Simulation summary

Task: estimate the r2SCAN, with faces that a learned potential relaxed and DFT didn't result for Bi3AsO6 in P-1.
Answer: formation energy of a 5 nm nanoparticle from MLIP-relaxed slabs (no DFT relaxation) -1.235 eV per atom

Q: What does r2SCAN, with faces that a learned potential relaxed and DFT didn't give for B2 ruthenium aluminide in Pm-3m, No. 221?
A: The formation energy of a 5 nm nanoparticle from MLIP-relaxed slabs (no DFT relaxation) is -0.420 eV per atom.

Task: estimate the optB86b-vdW, with faces that a learned potential relaxed and DFT didn't result for monoclinic SnTe5 in P2/m, No. 10.
Answer: formation energy of a 5 nm nanoparticle from MLIP-relaxed slabs (no DFT relaxation) 0.024 eV per atom

Q: What does r2SCAN+rVV10, with faces that a learned potential relaxed and DFT didn't give for tetragonal Ga3AgNd in I4mm, No. 107 (face: (0 0 1))?
A: The formation energy of a 5 nm nanoparticle from MLIP-relaxed slabs (no DFT relaxation) is -0.325 eV per atom.

Q: What does r2SCAN, with faces that a learned potential relaxed and DFT didn't give for trigonal Cr2AlO6 in P321, No. 150 (face: (0 0 1))?
A: The formation energy of a 5 nm nanoparticle from MLIP-relaxed slabs (no DFT relaxation) is -2.235 eV per atom.